Simulation summary

Ca5Ir2Bi (I4/mcm)
functional: DFT-r2SCAN
wavelength of the reflectance dip: 580 nm
minimum reflectance of the dip: 34 %

rhombohedral AlGaCuLa (R3m, rhombohedral)
functional: DFT-r2SCAN
wavelength of the reflectance dip: 740 nm
minimum reflectance of the dip: 44 %

tetragonal Rh₂LaSrN₂ (P4̄m2, tetragonal)
functional: DFT-r2SCAN
wavelength of the reflectance dip: 600 nm
minimum reflectance of the dip: 43 %

cubic PtMnTi₂ (Fm3̄m, cubic)
functional: DFT-r2SCAN
wavelength of the reflectance dip: 440 nm
minimum reflectance of the dip: 40 %

tetragonal Zn₃AuPd₄La₂ (P4̄m2, tetragonal)
functional: DFT-r2SCAN
wavelength of the reflectance dip: 550 nm
minimum reflectance of the dip: 47 %

tetragonal Pt₂ScY₂ (P4/mbm, tetragonal)
functional: DFT-r2SCAN
wavelength of the reflectance dip: 410 nm
minimum reflectance of the dip: 35 %

Y8P3Se4S (R-3m)
functional: DFT-r2SCAN
wavelength of the reflectance dip: 550 nm
minimum reflectance of the dip: 9 %

hexagonal Al₂Cu₄HfSr (P6̄m2, hexagonal)
functional: DFT-r2SCAN
wavelength of the reflectance dip: 620 nm
minimum reflectance of the dip: 49 %

pyrite-type PdS₂ (Pa3̄, cubic)
functional: DFT-r2SCAN
wavelength of the reflectance dip: 660 nm
minimum reflectance of the dip: 12 %

Sc3Ga2Al4 (C2/m)
functional: DFT-r2SCAN
wavelength of the reflectance dip: 520 nm
minimum reflectance of the dip: 49 %

monoclinic Ag₂Ba₃Ge₂ (C2/m, monoclinic)
functional: DFT-r2SCAN
wavelength of the reflectance dip: 720 nm
minimum reflectance of the dip: 41 %

tetragonal ZnCu₅Mg₄ (P4/mmm, tetragonal)
functional: DFT-r2SCAN
wavelength of the reflectance dip: 690 nm
minimum reflectance of the dip: 69 %